DFT results

Formula, Space group, Case, Theory, Lowest optical phonon at the zone centre (negative if imaginary) [cm⁻¹]
CdAs2, I4122, -0.75% uniaxial strain along [110], hybrid DFT (HSE06), 52.96